1. ordered Sn₀.₅Si₀.₅O₂ [I4̄], constrained to the GeSiO₄ lattice: mBJ (remark: doubtful) hole mass (harmonic mean over directions) 4.445 m_e
2. InAl₂P₃ [I4̄m2], constrained to the InAl₂As₃ lattice: SCAN hole mass (harmonic mean over directions) 0.281 m_e